First-principles data

Compound  Symmetry  System  experiment  Method  Remark  Computed Eg^opt [eV]
tetragonal La4InSbS9  #92  on the r2SCAN structure  optical gap 2.07 eV  r²SCAN with independent particles and HSE06's gap, where absorption reaches 1 per μm  -  3.22
orthorhombic praseodymium scandate  #62  on the r2SCAN structure  band gap 4.74 eV  G0W0 and the Bethe-Salpeter equation, for the lowest exciton, which may be dark or indirect  4f levels left out  6.23